Al2Ga2N3As (space group P3m1) by DFT (PBE) => volume of the unit cell 108.4 Å³, number of atoms in the cell 8, volume per atom 13.55 Å³
Mg4HfAl3B4 (space group P-6m2) by r2SCAN meta-GGA => cell volume V 175.8 Å³, number of atoms in the cell 12
GeSi4Cl2 (space group P-3m1) by r2SCAN+D4 => conventional cell volume (14 atoms) 325.9 Å³
platinum germanide PtGe2 (space group Fm-3m) by r2SCAN meta-GGA => unit-cell volume (12 atoms) 217.8 Å³, volume per atom 18.15 Å³